Calculated properties

YCo3 (R-3m), (0001) surface, ending in half a plane of Co over Y by r2SCAN meta-GGA => moment within spheres of topmost atoms (Co) 1.95 μB, moment within spheres of topmost atoms (Y) 0.30 μB
Sr3Mn2O8 (R-3m), (01-12) surface, ending in O over Sr, O and Mn by r2SCAN+U => moment within spheres of topmost atoms (Mn) 1.53 μB
tetragonal GdRu$_{2}$Ge$_{2}$ (I4/mmm), (103) slab, Ru-terminated, with Ge beneath by r2SCAN meta-GGA => moment within spheres of topmost atoms (Gd) 7.07 μB
rhombohedral MgMn(CO$_{3}$)$_{2}$ (R$\bar{3}$), (10$\bar{1}$4) slab, O-terminated, with O and MgMnC$_{2}$O$_{2}$ beneath by r2SCAN+U => moment within spheres of topmost atoms (Mn) 4.22 μB